Q: What does r2SCAN give for rhombohedral B4PAs2Sb [R3m] (+1% equibiaxial strain in (11-20), other strain components zero)?
A: The theoretical E_g^dir is 1.761 eV.

Task: estimate the r2SCAN result for monoclinic CoInSn4 [C2/c].
Answer: density 7.55 g/cm^3